Simulation summary

Crystal, Space group, Functional, Remark, ΔH_mix relative to CsAgPo (P4/nmm) and CsCuPo (P4/nmm) [meV per atom]
tetragonal AgCu3Cs4Po4, I-42m, r2SCAN+D3(BJ)-ATM, doubtful: the cell and its end members may not have kept one structure, 7.086